## ordered Sn0.25Si0.75 (Cm, monoclinic)
TM results
atomic volume: 23.1 Å³/atom

## Zr4Al3C6 (P63/mmc, hexagonal)
r²SCAN results
shear modulus: 167 GPa
Young's modulus: 396 GPa
transverse contraction ratio: 0.18
mass per unit volume: 5.36 g/cm3
bulk modulus: 208 GPa
Ranganathan–Ostoja-Starzewski anisotropy index: 0.03

## LaAgAu (Pmma)
r²SCAN results
La 5d partial density of states at the Fermi level per eV per La atom: 1.32
La 4f partial density of states at the Fermi level per eV per La atom: 0.16
Ag 4d partial density of states at the Fermi level per eV per Ag atom: 0.038
Au 5d partial density of states at the Fermi level per eV per Au atom: 0.061

## TlPd2Se3 (P-3m1)
r²SCAN + spin-orbit coupling results
valence-band spin-splitting energy: 0.00 meV
k-linear spin-splitting coefficient of the valence band: 0.00 eV Å
spin splitting of the conduction band: 0.00 meV
spin-splitting parameter α of the conduction band: 0.00 eV Å

## MgHgZnSSe2 (Cc, monoclinic)
PET-OMat-S+D3(BJ) (machine-learned potential) results
transverse wave speed cT in a polycrystalline solid: 1.820 km/s
Debye temperature from elastic constants: 209.7 K

## alpha-CO (P213), at 0.5 GPa
DD-RSH-CAM results
theoretical Eg (direct): 12.51 eV

## Ca2Pd3AgAs4 (P-4m2, tetragonal)
r²SCAN results
Bader volume averaged over Ca sites: 14.4 Å3
Bader volume averaged over Pd sites: 20.4 Å3
Bader volume averaged over Ag sites: 19.4 Å3
Bader volume averaged over As sites: 21.6 Å3

## Hf2TiNi3PdAs4 (Pm)
r²SCAN results
Bader volume averaged over Hf sites: 13.5 Å3
Bader volume averaged over Ti sites: 10.4 Å3
Bader volume averaged over Ni sites: 12.7 Å3
Bader volume averaged over Pd sites: 17.7 Å3
Bader volume averaged over As sites: 20.4 Å3

## BaBe2(BO3)2 (Fddd, orthorhombic), 600 K
r²SCAN results
phonon frequency at 50% of cumulative κ_lat (grain size 100 nm): 116 1/cm
phonon frequency at 90% of cumulative κ_lat (grain size 100 nm): 644 1/cm

## C17H16ClNO2 (P-1, triclinic)
r²SCAN+rVV10 shifted to the HSE06 gap results
zero-frequency electronic refractive index: 1.77
clamped-ion dielectric permittivity ε(∞): 3.15
n(589 nm): 1.83
long-wavelength refractive-index anisotropy: 0.230
optical birefringence at 589 nm: 0.262
Abbe number (νd): 19

## La2TlGe2 (P4/mbm)
r²SCAN results
electric field gradient Vzz at Ge: -10.6 ×10²¹ V/m²
ηQ(Ge): 0.13
magnitude of e²qQ/h at the Ge site: 50.0 MHz
highest nuclear quadrupole resonance frequency of germanium: 8.33 MHz

## ML GaTe supported on Ni (100)
r²SCAN+rVV10 results
work per unit area to rigidly separate the interface: 1.39 J/m2
interlayer spacing at the contact: 2.24 angstrom
work function Φ of the contact: 5.07 eV
vacuum level with the sheet relative to that without it: -0.783 eV